compound	space group	case	theory	remark	result	lab value
Ba2CrNbO6	#194	-	r2SCAN+U	-	S_vib at 50 K 15 J/(mol K); S_vib at 100 K 57 J/(mol K); S_vib at 200 K 144 J/(mol K); S_vib at 298 K 217 J/(mol K); S_vib at 600 K 370 J/(mol K); S_vib at 1000 K 493 J/(mol K)	-
Pd6InGe	P4/mmm	-	r2SCAN	-	ΔE_hull 62 meV per atom; cohesive energy of the solid 4.27 eV per atom; DOS at EF 0.67 per eV per atom; band value of the electronic specific heat coefficient 12.64 mJ/(mol K²); density 11.14 g/cm3	-
KPb2MnBr8	#10	-	r2SCAN+U+rVV10	-	ΔE_hull 98 meV per atom; DOS at EF 0.32 per eV per atom; band value of the electronic specific heat coefficient 9.0 mJ/(mol K²); density 4.75 g/cm3; DFT+SOC formation energy -1.044 eV per atom	-
amorphous La0.53Si0.26Al0.21O1.63	-	-	r2SCAN+rVV10	a learned potential made the glass	vibrational entropy at 300 K 2.45 k_B per atom; zero-point vibrational energy (ZPVE) 73.7 meV per atom	-
Ca2Ni6SiC	#166	-	PBEsol+DMFT	-	electronic specific heat coefficient 16.54 mJ/(mol K²)	-
amorphous Si0.61Y0.39OxNy (N/(N+O) = 0.17)	-	-	r2SCAN+rVV10	a learned potential made the glass	vibrational entropy at 300 K 1.92 k_B per atom; zero-point vibrational energy (ZPVE) 89.4 meV per atom	-
Cu2O3	#43	-	PET-OMAD-S (machine-learned potential)	-	lowest ω_opt(Γ) (< 0 if imaginary) 134.2 cm-1; coefficient of linear expansion at 300 K averaged over the three principal axes 6.150 ppm/°C; overall Grueneisen parameter (T = 300 K) 0.480; heat capacity Cp at 300 K 94.90 J/(mol K); absolute entropy at 298.15 K 92.35 J/(mol K)	-
Sr3Ag2Si4	#12	-	r2SCAN	-	ΔE_hull 53 meV per atom; cohesive energy of the solid 3.76 eV per atom; DOS at EF 0.41 per eV per atom; band value of the electronic specific heat coefficient 8.73 mJ/(mol K²); density 4.47 g/cm3	-
CsCl-type CoGa	-	+2.4% axial strain in the [001] direction	PBEsol+DMFT	-	electronic specific heat coefficient 4.830 mJ/(mol K²)	-
bixbyite La2O3	-	-	r2SCAN	-	S_vib at 50 K 9.5 J/(mol K); S_vib at 100 K 35.0 J/(mol K); S_vib at 200 K 86.5 J/(mol K); S_vib at 298 K 127.0 J/(mol K); S_vib at 600 K 207.5 J/(mol K); S_vib at 1000 K 270.0 J/(mol K)	La2O3 (phase not stated): standard entropy 30.43 cal/(mol K) (298.15 K, measured from 5 K, estimated entropy below, cryogenic calorimetry)
CaAsP	#6	-	r2SCAN	-	ΔE_hull 84 meV per atom; cohesive energy of the solid 3.62 eV per atom; DOS at EF 0.011 per eV per atom; band value of the electronic specific heat coefficient 0.09 mJ/(mol K²); density 3.71 g/cm3	-
CaTa2O3(PO4)2	#15	-	r2SCAN	-	constant-volume heat capacity at 50 K 40 J/(mol K); constant-volume heat capacity at 100 K 112 J/(mol K); constant-volume heat capacity at 200 K 213 J/(mol K); constant-volume heat capacity at 298 K 272 J/(mol K); constant-volume heat capacity at 600 K 350 J/(mol K); constant-volume heat capacity at 1000 K 379 J/(mol K)	-